SevenNet-l3i5+D3(BJ) (machine-learned potential) gives Bi2Se2IBr (Pm) a unit cell volume (6 atoms) of 197.1 Å³ and a volume per atom of 32.84 Å³. revPBE+D3(BJ) gives Ca2SrF6 (P-3m1, trigonal) a unit cell volume (9 atoms) of 134.1 Å³. MACE-MPA-0 (machine-learned potential) gives AgCdZr4 (P4/mmm, tetragonal) a unit cell volume of 132.1 Å³ and a number of atoms in the cell of 6. PBEsol gives ordered W0.5Mo0.5Al5 (P312, trigonal) a unit cell volume (12 atoms) of 182.4 Å³ and a volume per atom of 15.20 Å³. r2SCAN gives Ni2HfPu (Amm2, orthorhombic) a unit cell volume of 139.8 Å³, a number of atoms in the cell of 8 and a volume per atom of 17.47 Å³. r2SCAN predicts that SnPbCs2 (C2, monoclinic) has a unit cell volume (16 atoms) of 849.9 Å³. HSE06+D3 gives PdCl2 (C2/m, monoclinic) a unit cell volume (Z = 2) of 136.9 Å³. r2SCAN gives Al2Mo (P6_222, hexagonal) a unit cell volume of 136.8 Å³, a number of formula units Z of 3 and a volume per atom of 15.20 Å³. r2SCAN predicts that Zr3Sb (P4_2/n, tetragonal) has a unit cell volume (32 atoms) of 741.4 Å³. MS-B86bl predicts that HgSrBaAs2 (Cmc2_1, orthorhombic) has a unit cell volume (Z = 4) of 621.7 Å³ and a volume per atom of 31.09 Å³. revPBE predicts that CuTi (P-6m2, hexagonal) has a unit cell volume of 29.92 Å³, a number of formula units Z of 1 and a volume per atom of 14.96 Å³. PBEsol predicts that FePdCo4 (Cm, monoclinic) has a unit cell volume of 136.3 Å³, a number of formula units Z of 2 and a volume per atom of 11.36 Å³. mBEEF predicts that W2VNb (Fm-3m, cubic) has a unit cell volume (Z = 4) of 244.0 Å³. r2SCAN gives BaSr3Hf4O12 (Amm2) a unit cell volume of 552.4 Å³, a number of atoms in the cell of 40 and a volume per atom of 13.81 Å³. MS2 predicts that TiMgO3 (P4mm, tetragonal) has a unit cell volume (5 atoms) of 61.55 Å³. PBEsol+U predicts that BaPt4Ag (F-43m) has a unit cell volume (Z = 4) of 449.5 Å³ and a volume per atom of 18.73 Å³. r2SCAN predicts that Sc3TaNb2C6 (C2/m) has a unit cell volume (24 atoms) of 282.0 Å³. PBEsol gives Au4Sr2Ba2AsP3 (C2, monoclinic) (remark: doubtful: it relaxed to a cell whose proportions differ from the given one's by over 8%) a unit cell volume of 579.3 Å³, a number of formula units Z of 2 and a volume per atom of 24.14 Å³. PET-MAD-S 1.6 (machine-learned potential) gives RbLiZnF6 (P312) a unit cell volume (Z = 1) of 140.7 Å³. HSEsol gives Ni3B (Pnma, orthorhombic) a unit cell volume (16 atoms) of 142.1 Å³. PBEsol predicts that YKS2 (R-3m, rhombohedral) has a unit cell volume (hexagonal axes, 12 atoms) of 300.7 Å³ and a volume per atom of 25.06 Å³. PBEsol predicts that orthorhombic SnCd2O4 has a unit cell volume of 178.4 Å³, a number of atoms in the cell of 14 and a volume per atom of 12.74 Å³. r2SCAN+D3(BJ) predicts that ordered MoS0.5SeTe0.5 (P2_1/m, monoclinic) has a unit cell volume (12 atoms) of 258.3 Å³. r2SCAN+rVV10 predicts that Ba2KTe3 (C2/m, monoclinic) has a unit cell volume (Z = 4) of 993.4 Å³ and a volume per atom of 41.39 Å³. r2SCAN+D3(BJ)-ATM predicts that ScZn3GaO6 (R3m) has a unit cell volume (hexagonal axes, Z = 3) of 376.6 Å³ and a volume per atom of 11.41 Å³. LAK gives SrZrPd2Sb2 (R3m) a unit cell volume (hexagonal axes, 18 atoms) of 463.2 Å³ and a volume per atom of 25.73 Å³. PBE gives zinc-blende AlSb a unit cell volume (Z = 4) of 244.5 Å³. r2SCAN+rVV10 gives NaB7C2 (P4/mmm, tetragonal) a unit cell volume of 195.2 Å³ and a number of formula units Z of 2. LDA predicts that Li3PSe4 (P-43m, cubic) has a unit cell volume (8 atoms) of 225.7 Å³. PBEsol predicts that rock-salt LaSb (Fm-3m, cubic) has a unit cell volume (8 atoms) of 268.7 Å³. LDA predicts that Ag2S (Fm-3m, cubic) has a unit cell volume of 221.0 Å³ and a number of formula units Z of 4. HSE06 predicts that Au4Pt4Ti (Cm, monoclinic) has a unit cell volume (Z = 2) of 290.2 Å³ and a volume per atom of 16.12 Å³.